Computed values

Compound, Symmetry, Functional, Result
orthorhombic GeLa3, Pnma, r²SCAN, electric field gradient (EFG) Vzz at germanium nuclei -4.03 ×10²¹ V/m²; ηQ(Ge) 0.82; Ge NQCC (absolute value) 19.1 MHz; maximum germanium nuclear quadrupole resonance (NQR) frequency 3.00 MHz
monoclinic CdCsLiO2, C2/m, SevenNet-l3i5 (machine-learned potential), B0 39 GPa